Computed values

With r2SCAN meta-GGA, we obtain for ScCo [Pm-3m] a unit-cell volume (2 atoms) of 30.90 Å³ and a volume per atom of 15.45 Å³. With HISS, we obtain for La3Au2 [R-3c] a cell volume (hexagonal axes, Z = 6) of 920.0 Å³ and a volume per atom of 30.67 Å³. Calculations on AgZn2GaO4 [I-42m] with r2SCAN meta-GGA yield a unit cell volume (Z = 2) of 201.2 Å³ and a volume per atom of 12.58 Å³. With r2SCAN meta-GGA, we obtain for PtZnGa [P-62m] a cell volume V (9 atoms) of 137.8 Å³. Calculations on BiNiPuO6 [P-31c] with r²SCAN+U yield a volume of the conventional unit cell (Z = 2) of 243.9 Å³. With HSE06 hybrid DFT, we obtain for cubic Mn3Ga [Fm-3m] (remark: doubtful) a cell volume (16 atoms) of 256.3 Å³. Calculations on ordered In0.5Ga0.5P0.5As0.5 [Pmm2] with DFT (PBE) yield a cell volume V of 100.1 Å³ and a number of atoms in the cell of 4. With HSE06 hybrid DFT, we obtain for Y2SiS [P4/mmm] a cell volume V of 91.91 Å³, a number of formula units Z of 1 and a volume per atom of 22.98 Å³. Calculations on AsP2S6 [P-31m] with r²SCAN+rVV10 yield a unit cell volume (Z = 1) of 171.3 Å³. Calculations on ZnHfRuO6 [Pna21] with r2SCAN meta-GGA yield a unit-cell volume (36 atoms) of 455.4 Å³ and a volume per atom of 12.65 Å³. With CHGNet 0.3.0 (machine-learned potential), we obtain for TaWO5 [Amm2] a cell volume V of 198.5 Å³ and a number of formula units Z of 2. With r2SCAN meta-GGA, we obtain for K2MgCl4 [I4/mmm] a volume of the conventional unit cell (14 atoms) of 380.5 Å³ and a volume per atom of 27.18 Å³. With MACE-MPA-0 (machine-learned potential), we obtain for MgPb2SSe2 [P-3m1] a unit cell volume (6 atoms) of 156.4 Å³. Calculations on ZrSi2-type hafnium disilicide with HSE06 hybrid DFT yield a cell volume V of 194.5 Å³, a number of atoms in the cell of 12 and a volume per atom of 16.21 Å³. With DFT (PBE), we obtain for RuAl2 [I4/mmm] a cell volume V (6 atoms) of 84.05 Å³ and a volume per atom of 14.01 Å³. Calculations on LiBaPO4 [P63] with HSE06 hybrid DFT yield a volume of the unit cell of 197.8 Å³, a number of formula units Z of 2 and a volume per atom of 14.13 Å³.